First-principles data

Q: What does LDA give for Ag2Pb [Fm-3m]?
A: The unit-cell volume (12 atoms) is 270.7 Å³ and the volume per atom is 22.55 Å³.

Q: What does MACE-MPA-0 (machine-learned potential) give for tetragonal SmMnGe [P4/nmm]?
A: The unit-cell volume (Z = 2) is 122.8 Å³.

Q: What does PBE+U give for tetragonal Na₃Fe₂ZnF₉ [P4/mmm]?
A: The unit-cell volume is 207.0 Å³, the number of atoms in the cell is 15 and the volume per atom is 13.80 Å³.

Task: estimate the PBEsol result for α-Sn [Fd3̄m].
Answer: unit-cell volume (8 atoms) 278.4 Å³